Calculated properties

formula	symmetry	method	cell volume V [Å³]	number of atoms in the cell
Ni₂Pt₃Hg₂	Cmmm	r2SCAN meta-GGA	221.8	14